Computed values

[DFT-PBEsol] BaMg₂SbBi (#156) (remark: without LO-TO splitting): highest zone-center phonon frequency = 232 cm⁻¹
[DFT (r2SCAN)] V₁₅Mn (#65): density = 6.46 g/cm³
[DFT (r2SCAN)] Ta₃Fe₇NiPt (#156): mean Bader basin volume (Ta) = 14.5 Å³, mean Bader basin volume (Fe) = 11.7 Å³, mean Bader basin volume (Ni) = 12.6 Å³, mean Bader basin volume (Pt) = 19.4 Å³
[DFT (r2SCAN)] Co2AlGe2 (P-3m1): mean Bader basin volume (Co) = 14.5 Å³, mean Bader basin volume (Al) = 6.0 Å³, mean Bader basin volume (Ge) = 15.6 Å³
[hybrid DFT (HSE06)] Na₂Mn(CO₃)₂ (#148): sizes of the largest moments within atomic spheres (Mn) = 4.29 μB
[DFT-PBEsol] orthorhombic LaRhO₃: formation energy = -2.21 eV per atom
[DFT (r2SCAN)] SrTcPH (#129): unscreened plasma energy of free electrons = 3.57 eV, least unscreened plasma energy over polarisations = 0.92 eV, lowest plasmon = 5.58 eV, sunlight absorbed by an opaque piece = 60 %, daylight through a 10 nm film = 39 %, width of hyperbolic range = 0.08 eV
[DFT (r2SCAN)] CaCF (#12): elastic constant (C44) = 14.8 GPa, elastic constant (C55) = 52.9 GPa, elastic constant (C66) = 24.5 GPa, elastic constant (C15) = -12.1 GPa, elastic constant (C25) = -6.3 GPa, elastic constant (C35) = -12.1 GPa